Simulation summary

V11FeB8 (P2/m) by r2SCAN meta-GGA -> energy above the convex hull 18 meV/atom, cohesive energy Ec 6.04 eV atom⁻¹, total DOS at the Fermi energy 0.36 per eV per atom, unenhanced Sommerfeld coefficient γ 16.8 mJ/(mol K²), density 6.03 g/cc
LiIn5Se4S4 (F-43m) by r²SCAN+rVV10, harmonic -> r2SCAN ratio of the top to the bottom of the first phonon gap (1 if gapless) 1.04, zero-point vibrational energy (ZPVE) from the r2SCAN meta-GGA 32.5 meV/atom, r2SCAN phonon entropy Sph(298 K) 484 J/(mol K)
La3InGe (Fmmm) by r2SCAN meta-GGA -> energy above the convex hull 49 meV/atom, cohesive energy Ec 4.31 eV atom⁻¹, total DOS at the Fermi energy 0.67 per eV per atom, unenhanced Sommerfeld coefficient γ 7.85 mJ/(mol K²), density 6.64 g/cc
LiCa3Ni8O16 (P1) by r²SCAN, harmonic, at constant volume -> CV(298 K) from r2SCAN harmonic phonons 535 J/(mol K)
AuSb2 with Ni on 2 of 8 Au sites by r2SCAN meta-GGA -> relative volume of formation -8.55 %, ΔHf -0.0885 eV/atom, formation energy relative to competing phases 0.0051 eV/atom
CaAg2TeS4 (Imma) by r2SCAN meta-GGA -> energy above the convex hull 103 meV/atom, cohesive energy Ec 3.32 eV atom⁻¹, total DOS at the Fermi energy 0.05 per eV per atom, unenhanced Sommerfeld coefficient γ 0.96 mJ/(mol K²), density 4.98 g/cc, formation energy per atom including spin-orbit coupling -0.573 eV atom⁻¹
RuCoNi (P3m1) by PBEsol+DMFT -> γel 34.08 mJ/(mol K²)
a-SiMgOx (Si:Mg = 86:14) by r²SCAN+rVV10 (remark: a learned potential made the glass) -> vibrational entropy S_vib at 300 K 1.73 k_B per atom, zero-point vibrational energy 101 meV/atom
Sr2CuCoN2 (Pmmm) by r2SCAN meta-GGA -> energy above the convex hull 24 meV/atom, cohesive energy Ec 4.18 eV atom⁻¹, total DOS at the Fermi energy 0.04 per eV per atom, unenhanced Sommerfeld coefficient γ 0.60 mJ/(mol K²), density 5.27 g/cc
YRhTiO5 (Pbam) by PET-MAD, harmonic, on a structure that the potential relaxed and DFT didn't -> first phononic band gap edge ratio from a machine-learned interatomic potential (upper/lower, 1 when there is no gap) 1.02, zero-point vibrational energy (ZPVE) from a machine-learning interatomic potential 68.9 meV/atom, vibrational entropy at 298 K by a learned potential 145.6 J/(mol K)
ZrZn16 (Cmcm) by r2SCAN meta-GGA -> energy above the convex hull 22 meV/atom, cohesive energy Ec 1.81 eV atom⁻¹, total DOS at the Fermi energy 0.22 per eV per atom, unenhanced Sommerfeld coefficient γ 9.0 mJ/(mol K²), density 7.45 g/cc
Mn (manganese metal) (P6_3/mmc), at 10 GPa, starting from the P63/mmc structure by PBEsol+DMFT -> γel 4.388 mJ/(mol K²); vs measured: Mn (phase not stated) at ambient pressure: Sommerfeld coefficient = 13.8 mJ/(mol K²) (2 to 4 K)
NbAlC (P4/nmm) by PBEsol+DMFT -> γel 3.279 mJ/(mol K²)
Sr3Ag2Au9 (Immm) by r2SCAN meta-GGA -> energy above the convex hull 11 meV/atom, cohesive energy Ec 3.53 eV atom⁻¹, total DOS at the Fermi energy 0.25 per eV per atom, unenhanced Sommerfeld coefficient γ 8.3 mJ/(mol K²), density 11.94 g/cc, formation energy per atom including spin-orbit coupling -0.533 eV atom⁻¹
BaRu(AsO4)2 (P-3) by r2SCAN meta-GGA -> constant-volume heat capacity (Cv, 50 K) 50 J/(mol K), constant-volume heat capacity (Cv, 100 K) 106 J/(mol K), constant-volume heat capacity (Cv, 200 K) 179 J/(mol K), constant-volume heat capacity (Cv, 298 K) 221 J/(mol K), constant-volume heat capacity (Cv, 600 K) 272 J/(mol K), constant-volume heat capacity (Cv, 1000 K) 289 J/(mol K)
Ca5Al2Sn5 (C2/m) by r2SCAN meta-GGA -> energy above the convex hull 73 meV/atom, cohesive energy Ec 3.38 eV atom⁻¹, total DOS at the Fermi energy 0.18 per eV per atom, unenhanced Sommerfeld coefficient γ 5.0 mJ/(mol K²), density 4.30 g/cc, formation energy per atom including spin-orbit coupling -0.555 eV atom⁻¹